Computed values

Compound	Symmetry	System	Method	Remark	Electron effective mass [m_e]
ScAgSe2	P-3m1	+2.25% biaxial strain in the (10-10) plane, other dimensions held	AM05	doubtful	0.51
monoclinic Ag3BiF7	#8	-	DFT (r2SCAN)	-	17.00
triclinic Rb4PdAs2S8	#2	-	r2SCAN+rVV10	-	2.20
rhombohedral Mg2InVO6	#146	-	DFT (r2SCAN)	-	2.80
rhombohedral LiPmS2	#166	-	DFT (r2SCAN)	-	0.47
orthorhombic Zn2(SeO3)F2	#62	-	DFT (r2SCAN)	-	2.90
HAsTeO5	P21/c	-	r2SCAN+rVV10	-	0.85
triclinic Tl2MnAuBr6	#1	-	r2SCAN+U+rVV10	-	1.70
Be2Zn3S3Se2	R3m	-	DFT (r2SCAN)	-	0.22
hexagonal ordered GaSe0.75S0.25	#186	P = 4.5 GPa	AK13	-	0.49
monoclinic Ca2S5O	#5	-	hybrid DFT (HSE06)	-	0.96
monoclinic LiSr2LaTe4	#10	-	r2SCAN+rVV10	-	0.44
Sr4CaO5	I4/m	-	DFT (r2SCAN)	doubtful	0.53
Ca2PuZrN4	P2/m	-	DFT (r2SCAN)	-	0.43
trigonal GdYO2S	#156	-	DFT (r2SCAN)	-	0.93
monoclinic Ba2CaAg2S4	#12	-	DFT (r2SCAN)	-	0.34